Computed values

At the HSE06 hybrid DFT level, CsCuMn$_2$Cl$_8$ in No. 147 shows a largest sphere-integrated Mn moment magnitude of 4.20 Bohr magnetons, a largest sphere-integrated Cu moment magnitude of 0.76 Bohr magnetons and a largest sphere-integrated Cl moment magnitude of 0.10 Bohr magnetons.
At the HSE06 hybrid DFT level, CaNiSi$_4$O$_{10}$ in No. 3 shows a largest sphere-integrated Ni moment magnitude of 1.69 Bohr magnetons.
At the HSE06 hybrid DFT level, U$_3$O$_7$S in No. 6 shows a largest sphere-integrated U moment magnitude of 0.88 Bohr magnetons.
At the HSE06 hybrid DFT level, MgIn$_2$CrF$_6$ in No. 139 shows a largest sphere-integrated Cr moment magnitude of 3.15 Bohr magnetons.
According to HSE06 hybrid DFT, Na$_3$Sr$_2$PdO$_6$ in No. 12 has a largest sphere-integrated Pd moment magnitude of 0.40 Bohr magnetons and a largest sphere-integrated O moment magnitude of 0.16 Bohr magnetons.
According to HSE06 hybrid DFT, Ag₃RhCl₂F₆ in C2/m has a largest sphere-integrated Rh moment magnitude of 0.55 Bohr magnetons, a largest sphere-integrated Ag moment magnitude of 0.25 Bohr magnetons and a largest sphere-integrated Cl moment magnitude of 0.14 Bohr magnetons.
At the HSE06 hybrid DFT level, Sr2InZrS5 in Cmc21 shows a largest sphere-integrated Zr moment magnitude of 0.44 Bohr magnetons.
According to HSE06 hybrid DFT, RbLiHgF$_6$ in No. 149 has a largest sphere-integrated Hg moment magnitude of 0.59 Bohr magnetons and a largest sphere-integrated F moment magnitude of 0.24 Bohr magnetons.
At the HSE06 hybrid DFT level, Na$_2$NiVS$_4$ in No. 2 shows a largest sphere-integrated Ni moment magnitude of 0.98 Bohr magnetons and a largest sphere-integrated V moment magnitude of 0.20 Bohr magnetons.
According to HSE06 hybrid DFT, Y$_3$MnO$_6$ in No. 36 has a largest sphere-integrated Mn moment magnitude of 3.19 Bohr magnetons.
According to HSE06 hybrid DFT, Rb$_3$LiV$_2$F$_9$ in No. 12 has a largest sphere-integrated V moment magnitude of 1.88 Bohr magnetons.
At the HSE06 hybrid DFT level, Cs$_2$AgP$_2$O$_7$ in No. 9 shows a largest sphere-integrated Ag moment magnitude of 0.52 Bohr magnetons.
At the HSE06 hybrid DFT level, K$_3$Ce(PO$_4$)$_2$ in No. 11 shows a largest sphere-integrated Ce moment magnitude of 0.94 Bohr magnetons.
At the HSE06 hybrid DFT level, FeAl$_2$F$_9$ in No. 164 shows a largest sphere-integrated Fe moment magnitude of 4.16 Bohr magnetons.
According to HSE06 hybrid DFT, Cu$_3$Sc$_2$(SeO$_3$)$_6$ in No. 14 has a largest sphere-integrated Cu moment magnitude of 0.77 Bohr magnetons.
At the HSE06 hybrid DFT level, Sr$_8$PdRh$_3$O$_{16}$ in No. 82 shows a largest sphere-integrated Rh moment magnitude of 0.56 Bohr magnetons and a largest sphere-integrated O moment magnitude of 0.11 Bohr magnetons.
According to HSE06 hybrid DFT, Mn$_8$O$_{21}$ in No. 2 has a largest sphere-integrated Mn moment magnitude of 2.71 Bohr magnetons and a largest sphere-integrated O moment magnitude of 0.16 Bohr magnetons.
According to HSE06 hybrid DFT, Sr2ZnPtO6 in C2/m has a largest sphere-integrated Pt moment magnitude of 0.66 Bohr magnetons and a largest sphere-integrated O moment magnitude of 0.18 Bohr magnetons.
According to HSE06 hybrid DFT, NbSe$_2$ in No. 187 has a largest sphere-integrated Nb moment magnitude of 0.62 Bohr magnetons.
According to HSE06 hybrid DFT, TlCaTiBr6 in C2/c has a largest sphere-integrated Ti moment magnitude of 0.87 Bohr magnetons.
According to HSE06 hybrid DFT, Sr3FeSbO7 in I4mm has a largest sphere-integrated Fe moment magnitude of 3.91 Bohr magnetons and a largest sphere-integrated O moment magnitude of 0.15 Bohr magnetons.
According to HSE06 hybrid DFT, CaNi(SO$_4$)$_2$ in No. 12 has a largest sphere-integrated Ni moment magnitude of 1.75 Bohr magnetons.
At the HSE06 hybrid DFT level, BaPd$_6$O$_{12}$ in No. 12 shows a largest sphere-integrated Pd moment magnitude of 0.32 Bohr magnetons and a largest sphere-integrated O moment magnitude of 0.11 Bohr magnetons.
At the HSE06 hybrid DFT level, Tl3VCl7 in Cm shows a largest sphere-integrated V moment magnitude of 0.99 Bohr magnetons.
At the HSE06 hybrid DFT level, KMnMo$_2$O$_8$ in No. 2 shows a largest sphere-integrated Mn moment magnitude of 3.29 Bohr magnetons.
According to HSE06 hybrid DFT, MnSnF$_4$ in No. 2 has a largest sphere-integrated Mn moment magnitude of 4.26 Bohr magnetons.
At the HSE06 hybrid DFT level, AcCoRhO$_6$ in No. 149 shows a largest sphere-integrated Rh moment magnitude of 1.14 Bohr magnetons, a largest sphere-integrated O moment magnitude of 0.21 Bohr magnetons and a largest sphere-integrated Co moment magnitude of 0.13 Bohr magnetons.
According to HSE06 hybrid DFT, Zn$_2$MnNpO$_6$ in No. 148 has a largest sphere-integrated Mn moment magnitude of 4.14 Bohr magnetons and a largest sphere-integrated Np moment magnitude of 1.32 Bohr magnetons.
At the HSE06 hybrid DFT level, CrVO$_3$ in No. 1 shows a largest sphere-integrated Cr moment magnitude of 2.44 Bohr magnetons and a largest sphere-integrated V moment magnitude of 1.51 Bohr magnetons.
According to HSE06 hybrid DFT, Ag$_3$TeF$_8$ in No. 21 has a largest sphere-integrated Ag moment magnitude of 0.52 Bohr magnetons and a largest sphere-integrated F moment magnitude of 0.14 Bohr magnetons.
At the HSE06 hybrid DFT level, NiHf$_4$S$_8$ in No. 12 shows a largest sphere-integrated Ni moment magnitude of 0.96 Bohr magnetons.
At the HSE06 hybrid DFT level, K$_4$Fe$_3$F$_{12}$ in No. 12 shows a largest sphere-integrated Fe moment magnitude of 4.04 Bohr magnetons and a largest sphere-integrated F moment magnitude of 0.13 Bohr magnetons.